Calculated properties

a photodiode's simulation (drift-diffusion, with HSE06's gap and carriers and r²SCAN+rVV10's spectrum) gives CoScTe (No. 216) a product of 3 dB bandwidth and QE of 0.00 GHz and a quantum efficiency η at λ = 850 nm of 0.00 %.